{"compound": "HfGeTe", "space_group": "P4/nmm", "method": "r2SCAN meta-GGA", "formation energy [eV/atom]": -0.73}
{"compound": "YNiBC", "space_group": "P4/nmm", "method": "DFT (PBEsol)", "resistivity at 300 K [μΩ cm]": 15.8}
{"compound": "RbLiMnO3", "space_group": "Cmcm", "method": "r²SCAN+U", "density [g/cm³]": 4.31}
{"compound": "tetra-auricupride (CuAu)", "system": "(100) face", "method": "DFT (PBE)", "work function [eV]": 4.68}
{"compound": "monoclinic copper(II) fluoride (010)", "system": "slab thickness = 9.3 Å", "method": "PET-MAD-S 1.6 (machine-learned potential)", "surface energy [J/m2]": 0.82}
{"compound": "4H polytype of SiC containing 10^17.5 Al dopant atoms/cm³ after growth at 1950 °C in a 10^−1 bar hydrogen ambient with anion share 0.5", "method": "r²SCAN", "remark": "hydrogen from H2 or its compound with the anion, whichever gives it the lower chemical potential; in holes, at the solubility limit", "log10 of the doping limit per cm³": 20.34}
{"compound": "cesium sodium selenide Cs4Na2Se3", "space_group": "C2/m", "method": "DFT (PBE)", "magnetic moment [μB/atom]": 0.00}
{"compound": "Hg3AsSeI", "space_group": "P3", "method": "r²SCAN+rVV10", "formation energy [eV/atom]": -0.18}